- LaY2In (space group Imm2): r²SCAN distance between the nearest yttrium and indium atoms 3.16 Å, distance between the nearest lanthanum and indium atoms 3.39 Å
- HfSiO₄ (space group No. 141), F–vacancy complex (F_O–V_Hf): HSE06 (remark: the host may rearrange around F_O–v_Hf(+2); a lower state of F_O–v_Hf(+2) may be missing; shallow levels aren't counted) maximum stable defect charge q 2 e
- AgSeH (space group No. 39): HSE06 calculated band gap 1.74 eV
- Ba₃Bi₄O₁₂ (space group No. 229): r²SCAN C11 251 GPa, C12 57.2 GPa, C44 61.4 GPa
- K₃VO₄ (space group No. 121): r²SCAN hole Fröhlich coupling constant 12.8, mean polar LO phonon energy 39 meV
- Hf₄AgZn (space group No. 123): r²SCAN average QTAIM atomic volume of Hf 18.4 Å³, average QTAIM atomic volume of Ag 23.4 Å³, average QTAIM atomic volume of Zn 20.2 Å³
- MgSnTeO₆ (space group No. 163): r²SCAN Te 5p orbital occupancy per atom 1.2, tellurium 5p band centre (filled states only, valence band top at zero) -5.15 eV, O 2p orbital occupancy per atom 5.1, oxygen 2p band centre (filled states only, valence band top at zero) -2.33 eV
- Hf4SnS6Se4 (space group P3m1), at 0.5 GPa: rev-vdW-DF2 atomic volume 23.0 Å^3/atom